## Sc3FeIn (Pm-3m, #221)
PET-OMat-S (machine-learned potential) results
heat of formation: -0.07 eV per atom

## Ba2ZnSb2 (Ibam, #72), vanadium-on-Zn substitution
r2SCAN+rVV10 with HSE06 band edges results
charge-state transition level (+/0) referenced to the VBM: 0.49 eV
charge-state transition level (+/0) under the CBM: 0.31 eV

## La4SnPS2 (P2/m, #10)
r2SCAN+rVV10 results
bulk modulus B_0: 70 GPa

## YCuS2 (P212121, #19)
DFT (r2SCAN) results
vibrational frequency with the highest IR intensity: 197 1/cm
maximum IR mode intensity: 527 km/mol
total infrared intensity: 1817 km/mol
maximum polar LO phonon wavenumber: 364 1/cm

## Ni3Ge (P63/mmc, #194)
PET-OMat-S (machine-learned potential) results
frequency of the lowest Γ-point optical mode (negative values denote imaginary frequencies): 47.02 1/cm

## K2SrP4O12 (I-4, #82), N-on-O substitution, Wyckoff position 8g (0.05, 0.8, 0.57)
r2SCAN with HSE06 band edges results
PL band width W(300 K) for electron capture by the 0 state: 0.88 eV

## GePN3 (P21, #4)
DFT (r2SCAN) results
remark: signs depend on the cell's orientation
piezoelectric polarisation per unit strain, e34: 0.43 C m⁻²
piezoelectric polarisation per unit strain, e36: 0.13 C m⁻²

## Ba3Sn2VO9 (C2/m, #12)
r2SCAN+U results
ratio of bulk to shear moduli (K/G): 1.55
longitudinal sound velocity: 6.57 km/s
speed of sound (transverse waves): 3.87 km/s
v_m: 4.29 km/s
Debye temperature: 536 K
κ_L,min: 1.4 W/m·K

## Sc2AlInSe6 (Cm, #8)
rev-vdW-DF2 results
heat of formation: -1.14 eV per atom

## P5N5Br10 (P-1, #2)
r2SCAN+rVV10 results
effective hole mass along a direction 10° from the a axis: 3.1 m_e
hole effective mass m_h* at 10° from the b* axis: 14 m_e
m_h at 16° to the (001) plane normal: 15 m_e

## (110) CuWO4 surface (P-1, #2), O-terminated, with WO beneath
DFT (r2SCAN) results
calculated band gap at the surface: 1.67 eV

## Y6Ru2In (Immm, #71)
DFT (r2SCAN) results
interband contribution to ε_2 at 3 eV: 12
interband contribution to ε_2 at 5 eV: 6.0

## Y8InSb3Te4 (R-3m, #166)
r2SCAN+rVV10 results
remark: metallic, and in good metals electrons carry most of the heat
ratio of bulk to shear moduli (K/G): 1.67
longitudinal sound velocity: 4.32 km/s
speed of sound (transverse waves): 2.49 km/s
v_m: 2.77 km/s
Debye temperature: 267 K
κ_L,min: 0.54 W/m·K

## ScZr2Co2 (P4/mbm, #127)
DFT (r2SCAN) results
scandium electric field gradient (V_zz): 4.72 ×10²¹ V/m²
asymmetry parameter η of the Sc EFG tensor: 0.00
magnitude of the Sc quadrupole coupling constant: 25.1 MHz
highest NQR transition frequency for Sc: 5.38 MHz
zirconium electric field gradient (V_zz): 5.92 ×10²¹ V/m²
asymmetry parameter η of the Zr EFG tensor: 0.32

## Ca3As2P (P-62m, #189)
DFT (PBEsol) results
frequency of the lowest Γ-point optical mode (negative values denote imaginary frequencies): 93.42 1/cm

## Ag4Te (I4/m, #87)
DFT (r2SCAN) results
avg. Bader charge (Ag): 0.07 e
avg. Bader charge (Te): -0.30 e

## Sr2CoIrSi2 (P-4m2, #115)
r2SCAN+rVV10 results
heat of formation: -0.61 eV per atom

## Ti3GeC2 (P63/mmc)
DFT (PBEsol) results
ρ(300 K) for 8 nm × 8 nm wire: 27.3 μΩ·cm

## ScSeS (P21, #4)
DFT (r2SCAN) results
real part of the dielectric constant at a wavelength of 633 nm: 8.2
ε″(633 nm): 1.1

## MgHg2Se2Te (Cm, #8)
LMBJ results
calculated energy band gap: 0.89 eV

## amorphous Al55Hf45 oxynitride with 42% N
r2SCAN+rVV10 results
remark: a learned potential made the glass
harmonic lattice specific heat C_V at 500 K: 0.444 J/(g K)
harmonic lattice specific heat C_V at 600 K: 0.464 J/(g K)

## VMnFeSi (F-43m, #216)
DFT (r2SCAN) results
onset of interband transitions: 0.86 eV
solar absorptance of an opaque sample: 40 %
T_lum (film thickness 10 nm): 7 %
mean imaginary part of the interband dielectric function from 800 to 2500 nm: 5.9

## AgAuIn2O4 (P-6m2)
HSE06 + SOC results
intrinsic a-axis conductivity per unit relaxation time (σ_a/τ) at T = 600 K: 0.045 ×10¹⁸ per Ω m s
intrinsic a-axis conductivity per unit relaxation time (σ_a/τ) at T = 900 K: 0.48 ×10¹⁸ per Ω m s
undoped conductivity σ along lattice vector c divided by scattering time τ at 600 K: 0.031 ×10¹⁸ per Ω m s
undoped conductivity σ along lattice vector c divided by scattering time τ at 900 K: 0.32 ×10¹⁸ per Ω m s

## MoPd2Si3 (Pmc21, #26)
DFT (r2SCAN) results
ρλ product along the least favorable axis: 48.8 ×10⁻¹⁶ Ω m²

## As2Te2S (R-3m, #166)
r2SCAN+rVV10 results
electron density-of-states effective mass: 0.16 m_e
300 K effective density of conduction-band states N_C: 1.6e+18 cm^-3
gap to the next-higher conduction band: 0.25 eV
hole effective mass: 0.37 m_e
hole DOS effective mass: 1.7 m_e
effective valence band density of states (300 K): 5.7e+19 cm^-3

## a-Al0.8P0.2O1.7
r2SCAN+rVV10 results
remark: a learned potential made the glass
mass density: 2.854 g/cm³
elastic modulus (E): 108.836 GPa
mean cation coordination number: 4.373
mean bond distance: 1.746 angstrom
energy of formation from the elements: -3.029 eV per atom

## LiNbO3-type ZnTiO3
DFT (r2SCAN) results
remark: signs depend on the cell's orientation
linear EO (Pockels) coefficient r33: 24.3 pm/V
linear EO (Pockels) coefficient r51: 6.13 pm/V
linear EO (Pockels) coefficient r13: 5.62 pm/V
linear EO (Pockels) coefficient r22: 0.24 pm/V

## Nb4CP2 (P-62m)
DFT (r2SCAN) results
distance between the nearest niobium and carbon atoms: 2.17 angstrom
distance between the nearest niobium and phosphorus atoms: 2.52 angstrom

## (0001) ThFe5 surface (P6/mmm, #191), ThFe2-terminated, with 3 Fe beneath and, on the other side, terminated by 3 Fe, with ThFe2 beneath
DFT (r2SCAN) results
mean E_surf: 2.04 J/m^2
mean tensile surface stress τ (in-plane average): 1.1 N/m

## MnZn2 (I4/mmm, #139)
DFT (r2SCAN) results
CIELAB lightness: 81
colour parameter a*: -2
color parameter b*: 8
CIE 1976 a,b chroma: 8

## MnSO3 (P21/c, #14)
r2SCAN+U and HSE06 results
vibrational frequency with the highest IR intensity: 854 1/cm
maximum IR mode intensity: 825 km/mol
total infrared intensity: 2783 km/mol
maximum polar LO phonon wavenumber: 992 1/cm

## Ir2PdPtO8 (Immm, #71)
vdW-DF results
volume: 11.5 Å³/atom